AlCr₄SiS₈ in No. 26 by r2SCAN+U → magnetic moment per atom 1.07 μB per atom
Ca₂Al₃Si in No. 166 by DFT (r2SCAN) → number of electrons in occupied 3p states per Al atom 2.5, Al 3p-band center vs. EF (occupied states) -3.20 eV, number of electrons in occupied 3p states per Si atom 3.3, Si 3p-band center vs. EF (occupied states) -2.94 eV
RbKTeF₆ in No. 143 by DFT (r2SCAN) → r2SCAN gap without SOC 5.32 eV
La₂ScIr₄Sb₃ in No. 115 by DFT (r2SCAN) → wavelength at the reflectance minimum 720 nm, reflectivity at the dip 41 %
K₃VMo₃O₁₃·2H₂O in No. 12 by DFT (r2SCAN) → second-order elastic constant C11 43.6 GPa, second-order elastic constant C12 23.6 GPa, second-order elastic constant C13 20.6 GPa, second-order elastic constant C22 48.8 GPa, second-order elastic constant C23 19.6 GPa, second-order elastic constant C33 58.6 GPa
Bi6TaO12 in R-3 by DFT (r2SCAN) → unscreened Drude plasma energy 1.47 eV, smallest eigenvalue of the unscreened plasma frequency tensor 0.94 eV, solar absorptance of an opaque sample 82 %, T_lum (film thickness 10 nm) 88 %, average interband ε₂ between 800 and 2500 nm 1.9
LuTaO₄ (lutetium tantalate) in No. 141 by HSE06+BSE (remark: doubtful) → binding energy Eb of the lowest-energy direct exciton 0.926 eV
TiMoCu in No. 129 by DFT (LDA) → electronic DOS in a window of about ±0.4 eV centered on the Fermi energy 0.586 states/eV per atom
ZrSiSb in No. 129 by DFT (r2SCAN) → resistivity–mean free path product along the worst axis 50.5 ×10⁻¹⁶ Ω m²
Ag₃PSe₄ in No. 121, electron carriers by r2SCAN+SOC (remark: The undoped crystal's own electrons and holes change the coefficient by 10 μV/K or more up to 10¹⁸ per cm³ at 900 K, and the second set's often at heavier doping and lower temperature too. Those values hang on the gap, and on giving electrons and holes the same relaxation time. r2SCAN usually makes a gap too narrow. HSE06 gives these bands a gap of 1.29 eV) → thermoelectric power at room temperature and a carrier density of 1e+18 cm⁻³ -226 uV/K, thermoelectric power at room temperature and a carrier density of 1e+19 cm⁻³ -81 uV/K, thermoelectric power at room temperature and a carrier density of 1e+20 cm⁻³ -26 uV/K
LiMnPuO6 in P-31c by DFT (r2SCAN) → calculated Eg 1.38 eV
Rb6Zn2O5 in C2/m by DFT (r2SCAN) → ΔEf -1.36 eV/atom
C₁₄H₁₆Ag₂F₆N₆O₈S₂ in No. 12 by r2SCAN+rVV10 shifted to the HSE06 gap → refractive index at 589 nm at 7° to the c axis 1.63, real part of the refractive index for E ∥ b at 589 nm 1.76, RI at 589 nm (almost normal to the bc plane) 1.80
C9H5N in P-1, at 2 GPa by PET-OMat-S+D3(BJ) (machine-learned potential) (remark: without LO-TO splitting) → maximum zone-center phonon frequency (no LO-TO splitting) 3160 cm^-1
Zn0.0625Mg0.9375S/Zn0.9375Mg0.0625Se on GaAs(001) by HSE06+SOC → Ec(Zn₀.₉₃₇₅Mg₀.₀₆₂₅Se) - Ec(Zn₀.₀₆₂₅Mg₀.₉₃₇₅S) -0.484 eV, Ev(Zn₀.₀₆₂₅Mg₀.₉₃₇₅S) - Ev(Zn₀.₉₃₇₅Mg₀.₀₆₂₅Se) -1.527 eV, calculated bandgap of Zn₀.₀₆₂₅Mg₀.₉₃₇₅S 4.382 eV, calculated bandgap of Zn₀.₉₃₇₅Mg₀.₀₆₂₅Se 2.371 eV
V₂RhPd₂ in No. 139 by DFT (r2SCAN) → optical dielectric constant (real part, 633 nm) -6.1, imaginary relative permittivity (2nk) at 633 nm 35
FeZrF₆ in No. 71 by r2SCAN+U → ΔE_hull 22 meV/atom, ρ_calc 3.20 g cm⁻³
Cs₂Tl₂Te₂Se in No. 12 by r2SCAN+rVV10 → reflectivity (450 nm) 22 %, reflectivity (550 nm) 31 %, reflectivity (633 nm) 48 %, reflectivity (650 nm) 49 %
vacancy-ordered double perovskite cesium tellurium chloride, (331) slab, terminated by 2 Cl (out of CsCl₃) over CsCl (out of CsCl₃) and Te, from the bulk band edges by r2SCAN+rVV10 → surface ionization energy 6.54 eV
LaZrAs₂ in No. 166 by DFT-PBEsol → ΔEf -1.36 eV/atom
CaAgBi in No. 186, La substituting for Ca, growth conditions most conducive to defect formation by r2SCAN+rVV10 with HSE06 band edges → formation energy with the Fermi level at midgap 0.78 eV
Ca₂LaAu₂ in No. 59 by DFT (r2SCAN) → electric field gradient (EFG) Vzz at lanthanum nuclei 3.68 ×10²¹ V/m², EFG asymmetry parameter η at the La site 0.81, absolute value of the nuclear quadrupole coupling constant of lanthanum 18.3 MHz, frequency of the uppermost La NQR line 3.65 MHz
HfIr6Si4 in P-6m2 by DFT (r2SCAN) → bulk elastic modulus 276 GPa
Cs₂UO₂Cl₄ (cesium uranyl chloride) in No. 12, electron carriers by HSE06+SOC (remark: The electrons are so heavy that they may hop rather than move in bands, which the calculation assumes) → thermoelectric power at 900 K and a carrier density of 1e+18 cm⁻³ -782 uV/K, thermoelectric power at 900 K and a carrier density of 1e+19 cm⁻³ -583 uV/K, thermoelectric power at 900 K and a carrier density of 1e+20 cm⁻³ -384 uV/K, thermoelectric power at 900 K and a carrier density of 1e+21 cm⁻³ -178 uV/K